{"compound": "B2 ScCo", "method": "PBEsol+SOC", "total spin moment per formula unit [μB]": 0.10}
{"compound": "lanthanum monotelluride", "space_group": "P63/mmc", "method": "r2SCAN+rVV10", "total magnetic moment [μB per formula unit]": 0.00}
{"compound": "Gd3ONSe2", "space_group": "C2/m", "method": "r2SCAN meta-GGA", "total magnetic moment [μB per formula unit]": 0.00}
{"compound": "Ag3 Dy3 Ge1 Si2", "space_group": "P-62m", "method": "HISS", "remark": "another spin order may be lower", "total spin moment [μB per formula unit]": 15.13}